Calculated properties

Calculations on CuPd2O3 [Cccm] (temperature: 300) with Boltzmann equation in r2SCAN+U yield a mean width of the phonons, as a share of their frequency, at 300 K by the Boltzmann equation in r2SCAN+U of 0.47 % and a share of the lattice thermal conductivity that is tunnelling between modes at 300 K by the Boltzmann equation in r2SCAN+U of 0.58 %.